* zinc-blende mercury(II) telluride: PBE+D3(BJ) volume of the unit cell (Z = 4) 271.8 Å³, volume per atom 33.97 Å³
* LiVF$_3$ (space group I4$_1$22): r2SCAN volume of the unit cell (Z = 8) 657.2 Å³
* Al$_{31}$BC$_{16}$Se$_8$S$_8$ (space group P1): r²SCANh cell volume V 1000 Å³, number of formula units Z 1
* Ga$_2$Al$_4$P$_3$Sb$_3$ (space group P$\bar{4}$m2): SOGGA unit cell volume 290.1 Å³, number of atoms in the cell 12